Computed values

V8GaC4 [C2/m]
functional: PBEsol+DMFT at 600 K with a fixed double counting, paramagnetic
PM-state E_gap (DMFT): 0.0 eV
mass renormalisation factor within DMFT: 1.24
linear specific-heat coefficient γ (DMFT, per f.u.): 29.9 mJ/(mol K²)
largest DMFT instantaneous local moment m_inst along the spin quantisation axis: 1.81 μ_B
largest screened local moment along one axis from paramagnetic DMFT: 0.18 μ_B

YV4S8 [P63/mmc], double counting: fixed, bands: pbesol, kelvin: 600
functional: PBEsol+DMFT at 600 K with a fixed double counting, paramagnetic
PM-state E_gap (DMFT): 0.0 eV
mass renormalisation factor within DMFT: 1.41
linear specific-heat coefficient γ (DMFT, per f.u.): 27.3 mJ/(mol K²)
largest screened local moment along one axis from paramagnetic DMFT: 0.34 μ_B
largest DMFT instantaneous local moment m_inst along the spin quantisation axis: 1.85 μ_B

Ru3GaGe2 [P4/mmm]
functional: r²SCAN+DMFT at 600 K with a fixed double counting, paramagnetic
PM-state E_gap (DMFT): 0.0 eV
mass renormalisation factor within DMFT: 1.11
linear specific-heat coefficient γ (DMFT, per f.u.): 4.3 mJ/(mol K²)
largest DMFT instantaneous local moment m_inst along the spin quantisation axis: 1.45 μ_B
largest screened local moment along one axis from paramagnetic DMFT: 0.05 μ_B

NbVGaC [P-3m1]
functional: PBEsol+DMFT at 600 K with a fixed double counting, paramagnetic
PM-state E_gap (DMFT): 0.0 eV
mass renormalisation factor within DMFT: 1.18
linear specific-heat coefficient γ (DMFT, per f.u.): 6.5 mJ/(mol K²)
largest DMFT instantaneous local moment m_inst along the spin quantisation axis: 1.81 μ_B
largest screened local moment along one axis from paramagnetic DMFT: 0.18 μ_B

Nb4FeP [P4/mcc], double counting: fixed, bands: pbesol, kelvin: 600
functional: PBEsol+DMFT at 600 K with a fixed double counting, paramagnetic
PM-state E_gap (DMFT): 0.0 eV
mass renormalisation factor within DMFT: 1.15
linear specific-heat coefficient γ (DMFT, per f.u.): 17.4 mJ/(mol K²)
largest screened local moment along one axis from paramagnetic DMFT: 0.25 μ_B
largest DMFT instantaneous local moment m_inst along the spin quantisation axis: 1.78 μ_B

Co3GaSn2 [P6/mmm]
functional: PBEsol+DMFT at 600 K with a fixed double counting, paramagnetic
PM-state E_gap (DMFT): 0.0 eV
mass renormalisation factor within DMFT: 1.89
linear specific-heat coefficient γ (DMFT, per f.u.): 36.1 mJ/(mol K²)
largest DMFT instantaneous local moment m_inst along the spin quantisation axis: 1.44 μ_B
largest screened local moment along one axis from paramagnetic DMFT: 0.47 μ_B

Y3ThFe6Rh2Ge8 [Cm], double counting: fixed, bands: r2scan, kelvin: 600
functional: r²SCAN+DMFT at 600 K with a fixed double counting, paramagnetic
PM-state E_gap (DMFT): 0.0 eV
largest screened local moment along one axis from paramagnetic DMFT: 1.38 μ_B
largest DMFT instantaneous local moment m_inst along the spin quantisation axis: 2.15 μ_B

YFeAl [Imma], double counting: fixed, bands: r2scan, kelvin: 600
functional: r²SCAN+DMFT at 600 K with a fixed double counting, paramagnetic
PM-state E_gap (DMFT): 0.0 eV

hexagonal Laves phase TiFe2
functional: r²SCAN+DMFT at 600 K with a fixed double counting, paramagnetic
PM-state E_gap (DMFT): 0.0 eV
largest DMFT instantaneous local moment m_inst along the spin quantisation axis: 1.91 μ_B
long-lived local magnetic moment (DMFT): 0.65 μ_B

MnPtSi2 [P21/m], double counting: fixed, bands: pbesol, kelvin: 600
functional: PBEsol+DMFT at 600 K with a fixed double counting, paramagnetic
PM-state E_gap (DMFT): 0.0 eV
mass renormalisation factor within DMFT: 1.80
linear specific-heat coefficient γ (DMFT, per f.u.): 12.3 mJ/(mol K²)
largest screened local moment along one axis from paramagnetic DMFT: 0.80 μ_B
largest DMFT instantaneous local moment m_inst along the spin quantisation axis: 2.02 μ_B

Y3Co13Al2 [Cmmm], double counting: fixed, bands: r2scan, kelvin: 600
functional: r²SCAN+DMFT at 600 K with a fixed double counting, paramagnetic
PM-state E_gap (DMFT): 0.0 eV
largest screened local moment along one axis from paramagnetic DMFT: 0.73 μ_B
largest DMFT instantaneous local moment m_inst along the spin quantisation axis: 1.55 μ_B

Fe7Ni2 [P-3m1]
functional: r²SCAN+DMFT at 600 K with a fixed double counting, paramagnetic
PM-state E_gap (DMFT): 0.0 eV
largest DMFT instantaneous local moment m_inst along the spin quantisation axis: 2.47 μ_B
largest screened local moment along one axis from paramagnetic DMFT: 2.02 μ_B

Mg2CoPd [Fm-3m], double counting: fixed, bands: pbesol, kelvin: 600
functional: PBEsol+DMFT at 600 K with a fixed double counting, paramagnetic
PM-state E_gap (DMFT): 0.0 eV
mass renormalisation factor within DMFT: 1.89
linear specific-heat coefficient γ (DMFT, per f.u.): 11.9 mJ/(mol K²)
largest screened local moment along one axis from paramagnetic DMFT: 0.51 μ_B
largest DMFT instantaneous local moment m_inst along the spin quantisation axis: 1.34 μ_B

HfNiSi [Pnma], double counting: fixed, bands: r2scan, kelvin: 600
functional: r²SCAN+DMFT at 600 K with a fixed double counting, paramagnetic
PM-state E_gap (DMFT): 0.0 eV
mass renormalisation factor within DMFT: 1.12
linear specific-heat coefficient γ (DMFT, per f.u.): 0.9 mJ/(mol K²)
largest screened local moment along one axis from paramagnetic DMFT: 0.00 μ_B
largest DMFT instantaneous local moment m_inst along the spin quantisation axis: 0.99 μ_B

Fe3RuAl4 [I4/mmm], double counting: fixed, bands: r2scan, kelvin: 300
functional: r²SCAN+DMFT at 300 K with a fixed double counting, paramagnetic
PM-state E_gap (DMFT): 0.0 eV
largest screened local moment along one axis from paramagnetic DMFT: 0.63 μ_B
largest DMFT instantaneous local moment m_inst along the spin quantisation axis: 1.81 μ_B

Fe2Co2Ge [R-3m]
functional: PBEsol+DMFT at 600 K with a fixed double counting, paramagnetic
PM-state E_gap (DMFT): 0.0 eV
largest DMFT instantaneous local moment m_inst along the spin quantisation axis: 2.55 μ_B
largest screened local moment along one axis from paramagnetic DMFT: 2.24 μ_B